Calculated properties

When monoclinic WRh$_{6}$Pt [C2/m, #12] is calculated with DFT-r2SCAN, the cell volume per atom is 14 A^3/atom.

When the rhombohedral LaAlO$_{3}$(0001)/hexagonal WS$_{2}$(0001) heterointerface is calculated with r2SCAN+rVV10 with HSE06 band edges, the ΔE$_{v}$ (film relative to the substrate) is -1.86 eV and the ΔE$_{c}$ (film relative to the substrate) is 1.88 eV.

When electrons as charge carriers in orthorhombic Ba$_{5}$P$_{2}$O$_{2}$ [Ima2, #46] is calculated with r2SCAN + spin-orbit coupling, the Seebeck coefficient (1e+18 cm⁻³ doping, 600 K) is -498 μV K⁻¹, the Seebeck coefficient (1e+19 cm⁻³ doping, 600 K) is -305 μV K⁻¹, the Seebeck coefficient (1e+20 cm⁻³ doping, 600 K) is -150 μV K⁻¹ and the Seebeck coefficient (1e+21 cm⁻³ doping, 600 K) is -69 μV K⁻¹.

When tetragonal CsSr$_{2}$Nb$_{3}$O$_{10}$ [P4/mmm, #123] is calculated with DFT-r2SCAN, the valence-band separation E$_{v1}$ − E$_{v2}$ is 0.00 eV.

When Gd6MoO12 [R-3] is calculated with DFT-r2SCAN, the formation energy relative to the convex hull is 0.0 meV per atom, the E$_{coh}$ is 6.81 eV/atom and the mass per unit volume is 7.65 g cm⁻³.

We ran r2SCAN+rVV10 with HSE06 band edges on $\mathrm{Sb_{Sn}}$ in monoclinic K$_{3}$PaSn$_{2}$S$_{6}$ [C2/m, #12] (in the growth that favours it most) (remark: further charges may be stable) and found that its defect formation energy with E$_{F}$ halfway between the VBM and CBM is 0.61 eV.

We ran DFT-PBEsol on MoWRh4Cu2 [Cmmm] (remark: doubtful: it relaxed to a cell whose proportions differ from the given one's by over 8%) and found that its density of states N(E) averaged over approximately E$_{F}$ ± 0.4 eV is 0.565 states/eV per atom, its Hill shear modulus is 114.5 GPa, its Hill-averaged Young's modulus is 302.1 GPa, its ω$_{max}$(Γ) of the simulation cell is 257.5 cm-1, its mixing energy relative to WRh$_{2}$Cu and MoRh$_{2}$Cu in the I4/mmm structure is -0.187 meV per atom and its Poisson's ratio (Hill) is 0.320.

We ran r2SCAN+rVV10 on Tl2Te5 [C2/m] and found that its density of states N(E) averaged over approximately E$_{F}$ ± 0.2 eV is 0.056 states/eV per atom.

We ran DFT-HSE06 on $\mathrm{Ge_{Al}}$ (next to 4 P) in orthorhombic Al$_{6}$P$_{5}$As [C222, #21] (4.17% Ge) and found that its computed largest spacing between adjacent energy levels near the Fermi level is 2.073 eV and its computed energy of the lowest unoccupied state relative to the highest occupied state is 0.000 eV.

We ran evGW@r2SCAN on hexagonal ScAl$_{3}$C$_{3}$ [P6$_{3}$/mmc, #194] and found that its computed energy gap is 1.1 eV.

We ran r2SCAN+rVV10 on trigonal Sr$_{3}$Mg$_{2}$Cu$_{2}$Sb$_{4}$(0001) [P-3m1, #164] (top layer Mg, then Sb) and found that its directionally averaged tensile surface stress is 0.2 N/m.

When rhombohedral Ni$_{2}$GaSbO$_{6}$ [R3, #146] (at 600 K) is calculated with r2SCAN+U, the frequency below which phonons contribute 50% of κ$_{L}$ is 77 cm-1 and the frequency below which phonons contribute 90% of κ$_{L}$ is 193 cm-1.

We ran DFT-r2SCAN on KYbSiS4 [P21] and found that its phonon band centre is 216 cm-1, its Debye temp. (from avg. phonon frequency) is 415 K, its max. phononic bandgap width is 120 cm-1, its zero-point energy correction is 40.2 meV per atom and its isochoric specific heat capacity (298 K) is 0.421 J/g·K.

When rhombohedral Mg$_{4}$Pt$_{2}$PdIn [R-3m, #166] is calculated with SOGGA11, the E$_{f}$ is -0.6 eV/atom.

We ran r2SCAN+rVV10 on tetragonal SrAsSe$_{2}$F [P4/nmm, #129] and found that its average QTAIM atomic volume of Sr is 16.5 Å^3, its average QTAIM atomic volume of As is 19.4 Å^3, its average QTAIM atomic volume of Se is 30.0 Å^3 and its average QTAIM atomic volume of F is 13.3 Å^3.

In experiments on Cu(IO3)2 (P21), the density is 5.275 g/cm³ (α, monoclinic). We ran r2SCAN+U+rVV10 on monoclinic Cu(IO$_{3}$)$_{2}$ [P2$_{1}$, #4] and found that its mass per unit volume is 5.43 g cm⁻³ and its decomposition energy ΔE$_{d}$ (compound minus competing phases) is -57 meV per atom.